Computed values

- cubic LaMg(111)/L12 Ni3Si(111): r2SCAN+rVV10 ideal work of separation (W_sep) 2.77 J m⁻², minimum atom–atom distance between film and substrate 2.42 Å, contact potential difference Φ(LaMg) − Φ(Ni3Si) -2.66 eV
- WP4O12 [No. 12]: r2SCAN+U mean net atomic charge of W from Bader analysis 2.66 e, mean net atomic charge of P from Bader analysis 3.87 e, mean net atomic charge of O from Bader analysis -1.51 e
- Rb2NpBr4Cl2 [No. 12]: r2SCAN+rVV10 energy above hull (E_hull) 4 meV/atom, energy of cohesion 3.70 eV/atom, mass density 4.45 g/cm^3, energy of formation including the spin-orbit interaction -2.019 eV/atom
- Ba3W2O9 [No. 167]: r2SCAN energy above hull (E_hull) 0.0 meV/atom, energy of cohesion 6.32 eV/atom, mass density 7.36 g/cm^3, energy of formation including the spin-orbit interaction -2.911 eV/atom
- YCr2Al20 [No. 227]: r2SCAN volume per atom 16.1 A^3/atom
- Ce2CdN2Te2 [P42/nmc]: r2SCAN shifted to the HSE06 gap with spin–orbit coupling refractive index for 589 nm light polarised normal to the c axis 3.76, refractive index for 589 nm light polarised parallel to the c-axis 3.84
- SrPtSn2 [No. 11]: r2SCAN average Bader volume of Sr 20.3 Å³, average Bader volume of Pt 28.4 Å³, average Bader volume of Sn 28.2 Å³
- Ta2Nb10InSn3 [No. 47]: r2SCAN ε_2 at 3 eV excluding the intraband (Drude) term 20, ε_2 at 5 eV excluding the intraband (Drude) term 9.8
- Li4FePtO6 [No. 5]: r2SCAN+U DOS at E_F with SOC 0.42 per eV per atom
- Ca5AlSiSb [Ima2]: r2SCAN mean E_vac for a set of vacancies 1.14 eV
- Ca2CuIrO6 [No. 2]: r2SCAN stiffness matrix element C44 49.2 GPa, stiffness matrix element C55 52.6 GPa, stiffness matrix element C66 78.5 GPa, stiffness matrix element C14 -14.9 GPa, stiffness matrix element C15 18.3 GPa, stiffness matrix element C16 -10.7 GPa
- ZnAuPS4 [No. 82]: r2SCAN+rVV10 mass density 5.03 g/cm^3, energy above the convex hull of competing phases 42 meV/atom, energy of cohesion 3.42 eV/atom
- Fe6Pt5Ni [Immm]: EAM (force field) (remark: without LO-TO splitting) maximum zone-center phonon frequency (no LO-TO splitting) 246 cm⁻¹
- V4Zn5 [No. 139]: r2SCAN main component V_zz of the EFG tensor at V -2.54 ×10²¹ V/m², electric field gradient asymmetry η at the vanadium nucleus 0.25, size of the V NMR quadrupolar coupling C_Q 3.20 MHz, highest zero-field quadrupole resonance frequency of the V nuclei 0.680 MHz
- SrNb2O4 [No. 57]: r2SCAN electron effective mass for density of states calculations 2.6 m_0, effective DOS N_c (T = 300 K) 1e+20 cm^-3, energy separation between the two lowest conduction bands 0.27 eV, effective mass (holes) 0.69 m_0, hole density-of-states effective mass 0.67 m_0, N_v at 300 K 1.4e+19 cm^-3
- CdGaAlSe4 [No. 82], (101) facet: r2SCAN (remark: may be polar) surface energy σ 0.46 J m⁻²
- Cd2Nb2O7 [No. 12]: SevenNet-l3i5 (machine-learned potential) formation enthalpy -2.05 eV/atom
- CaIrRh [No. 74]: r2SCAN mass density 10.50 g/cm^3, avg. NN distance r_NN 2.780 Å, unit-cell edge length a 5.204 Å, b-axis lattice constant 5.362 Å, lattice parameter c 7.601 Å, mean distance d_avg of the 16 nearest atoms from the Ca site 3.150 Å
- CsAgBaCl4 [No. 11]: r2SCAN+rVV10 shifted to the HSE06 gap refractive index n (λ → ∞) 1.73, ε_inf 3.00, index of refraction at 589 nm 1.76, double refraction at long wavelengths 0.046, double refraction for 589 nm light 0.050, Abbe number V_d 41
- glassy Si0.87Al0.13O1.456N0.32: r2SCAN+rVV10 (remark: a learned potential made the glass) ρ 2.485 g/cm^3, Young's modulus E 106.010 GPa, average cation coordination 4.009, average bond length 1.664 Å, energy of formation -2.570 eV/atom
- Ba6BiP3 [No. 11]: HSE06 with spin-orbit coupling where it matters, over all directions average electron effective mass 0.47 m_0
- A15 Cr3Si(110)/cubic LuNiSb(110): r2SCAN+rVV10 minimum atom–atom distance between film and substrate 2.45 Å, interface dipole barrier 0.50 eV
- MgCoSnO4 [No. 74], at 300 K: r2SCAN+U phonon thermal conductivity in the a direction inside one 100 nm grain 8.2 W m⁻¹ K⁻¹, intragrain lattice thermal conductivity along b for a grain size of 100 nm 11 W m⁻¹ K⁻¹, phonon thermal conductivity in the c direction inside one 100 nm grain 7.8 W m⁻¹ K⁻¹
- AlCrP2O2N4 [No. 8], (201) facet: r2SCAN surface energy σ 2.05 J m⁻²